Computed values

Sc3PdGa3Ge2 (P-62m)
functional: SevenNet-0 (machine-learned potential)
volume of the unit cell (Z = 1): 158.7 Å³